When PbNiBr6 (space group R-3, No. 148) is calculated with DFT-PBEsol, the unit-cell volume (hexagonal axes, Z = 3) is 651.8 Å³.

When InGa3As2Sb2 (space group Cm) is calculated with SevenNet-0 (machine-learned potential), the unit-cell volume (16 atoms) is 452.3 Å³ and the volume per atom is 28.27 Å³.

We ran BEEF-vdW on FeTaNbS6 (space group P1) and found that its unit-cell volume is 178.1 Å³, its number of atoms in the cell is 9 and its volume per atom is 19.78 Å³.

We ran DFT-r2SCAN on InMo (space group Pm-3m) and found that its unit-cell volume (2 atoms) is 35.63 Å³ and its volume per atom is 17.81 Å³.